Within r²SCAN, SrMgAsF (space group P4/nmm) (at 300 K) is found to have a frequency below which phonons contribute 50% of κ_L in 100 nm grains of 90 cm⁻¹ and a frequency below which phonons contribute 90% of κ_L in 100 nm grains of 258 cm⁻¹. Ba2ZnMoO6 (space group Fm-3m) (at 300 K) was studied in r²SCAN, where its frequency below which phonons contribute 50% of κ_L in 100 nm grains equals 101 cm⁻¹ and its frequency below which phonons contribute 90% of κ_L in 100 nm grains equals 354 cm⁻¹. orthorhombic Sn2MgO3 (space group Pnma) (at 600 K) was studied in r²SCAN, where its frequency below which phonons contribute 50% of κ_L in 100 nm grains equals 62 cm⁻¹ and its frequency below which phonons contribute 90% of κ_L in 100 nm grains equals 153 cm⁻¹. Within r²SCAN, tetragonal PdSrF4 (space group I4/mcm) (at 300 K) is found to have a frequency below which phonons contribute 50% of κ_L in 100 nm grains of 60 cm⁻¹ and a frequency below which phonons contribute 90% of κ_L in 100 nm grains of 147 cm⁻¹. Within r²SCAN, PrV2O6(IO3) (space group Pbcm) (at 600 K) is found to have a frequency below which phonons contribute 50% of κ_L in 100 nm grains of 78 cm⁻¹ and a frequency below which phonons contribute 90% of κ_L in 100 nm grains of 611 cm⁻¹. trigonal Ga2Mg2Se5 (space group P-3m1) (at 600 K) was studied in r²SCAN+rVV10, where its frequency below which phonons contribute 50% of κ_L in 100 nm grains equals 62 cm⁻¹ and its frequency below which phonons contribute 90% of κ_L in 100 nm grains equals 108 cm⁻¹. monoclinic Mg3Ba2F10 (space group C2/m) (at 300 K) was studied in r²SCAN, where its frequency below which phonons contribute 50% of κ_L in 100 nm grains equals 54 cm⁻¹ and its frequency below which phonons contribute 90% of κ_L in 100 nm grains equals 318 cm⁻¹. zircon-type cerium(IV) silicate (at 300 K) was studied in r²SCAN, where its frequency below which phonons contribute 50% of κ_L in 100 nm grains equals 98 cm⁻¹ and its frequency below which phonons contribute 90% of κ_L in 100 nm grains equals 285 cm⁻¹. Within r²SCAN, tetragonal Sr2TeF2 (space group I4/mmm) (at 600 K) is found to have a frequency below which phonons contribute 50% of κ_L in 100 nm grains of 69 cm⁻¹ and a frequency below which phonons contribute 90% of κ_L in 100 nm grains of 232 cm⁻¹. Ba3FeRhO6 (space group R-3c) (at 300 K) was studied in r²SCAN+U, where its frequency below which phonons contribute 50% of κ_L in 100 nm grains equals 78 cm⁻¹ and its frequency below which phonons contribute 90% of κ_L in 100 nm grains equals 247 cm⁻¹. rhombohedral germanium phosphide (GeP) (space group R-3m) (at 600 K) was studied in r²SCAN+rVV10, where its frequency below which phonons contribute 50% of κ_L in 100 nm grains equals 99 cm⁻¹ and its frequency below which phonons contribute 90% of κ_L in 100 nm grains equals 156 cm⁻¹. Within r²SCAN+U, tetragonal HfPtNiO6 (space group P42nm) (at 300 K) is found to have a frequency below which phonons contribute 50% of κ_L in 100 nm grains of 76 cm⁻¹ and a frequency below which phonons contribute 90% of κ_L in 100 nm grains of 191 cm⁻¹. monoclinic ZnAg2F8 (space group P21/c) (at 300 K) was studied in r²SCAN, where its frequency below which phonons contribute 50% of κ_L in 100 nm grains equals 46 cm⁻¹ and its frequency below which phonons contribute 90% of κ_L in 100 nm grains equals 173 cm⁻¹. Mg2NiO4 (space group Imma) (at 300 K) was studied in r²SCAN+U, where its frequency below which phonons contribute 50% of κ_L in 100 nm grains equals 137 cm⁻¹ and its frequency below which phonons contribute 90% of κ_L in 100 nm grains equals 337 cm⁻¹. Within r²SCAN, rhombohedral BaMg2P2O8 (space group R-3) (at 300 K) is found to have a frequency below which phonons contribute 50% of κ_L in 100 nm grains of 139 cm⁻¹ and a frequency below which phonons contribute 90% of κ_L in 100 nm grains of 366 cm⁻¹. orthorhombic aluminum vanadate (AlVO4) (space group Cmcm) (at 600 K) was studied in r²SCAN, where its frequency below which phonons contribute 50% of κ_L in 100 nm grains equals 143 cm⁻¹ and its frequency below which phonons contribute 90% of κ_L in 100 nm grains equals 354 cm⁻¹. cubic sodium oxide (Na2O) (space group Fm-3m) (at 300 K) was studied in r²SCAN, where its frequency below which phonons contribute 50% of κ_L in 100 nm grains equals 141 cm⁻¹ and its frequency below which phonons contribute 90% of κ_L in 100 nm grains equals 240 cm⁻¹. tetragonal Hf3Ba4O10 (space group I4/mmm) (at 300 K) was studied in r²SCAN, where its frequency below which phonons contribute 50% of κ_L in 100 nm grains equals 108 cm⁻¹ and its frequency below which phonons contribute 90% of κ_L in 100 nm grains equals 318 cm⁻¹. Within r²SCAN, monoclinic lead dioxide (PbO2) (space group C2/m) (at 300 K) is found to have a frequency below which phonons contribute 50% of κ_L in 100 nm grains of 72 cm⁻¹ and a frequency below which phonons contribute 90% of κ_L in 100 nm grains of 196 cm⁻¹. Al3Na4Ge3O12Cl sodalite (at 600 K) was studied in r²SCAN, where its frequency below which phonons contribute 50% of κ_L in 100 nm grains equals 49 cm⁻¹ and its frequency below which phonons contribute 90% of κ_L in 100 nm grains equals 128 cm⁻¹. orthorhombic AgLaSrTe2Se (space group Cmcm) (at 300 K) was studied in r²SCAN+rVV10, where its frequency below which phonons contribute 50% of κ_L in 100 nm grains equals 40 cm⁻¹ and its frequency below which phonons contribute 90% of κ_L in 100 nm grains equals 104 cm⁻¹. Within r²SCAN+rVV10, orthorhombic europium(II) iodide (space group Pbca) (at 300 K) is found to have a frequency below which phonons contribute 50% of κ_L in 100 nm grains of 27 cm⁻¹ and a frequency below which phonons contribute 90% of κ_L in 100 nm grains of 79 cm⁻¹. Within r²SCAN, trigonal SnAlSbO6 (space group P-31c) (at 300 K) is found to have a frequency below which phonons contribute 50% of κ_L in 100 nm grains of 124 cm⁻¹ and a frequency below which phonons contribute 90% of κ_L in 100 nm grains of 295 cm⁻¹. monoclinic NiCuF4 (space group P21/c) (at 600 K) was studied in r²SCAN+U, where its frequency below which phonons contribute 50% of κ_L in 100 nm grains equals 87 cm⁻¹ and its frequency below which phonons contribute 90% of κ_L in 100 nm grains equals 219 cm⁻¹.